Calculated properties

Formula  Space group  System  Method  Energy to exchange two nearby atoms [eV]
Bi2WO6  Aea2  Bi–W antisite pair, charge: 0  DFT (r2SCAN)  1.86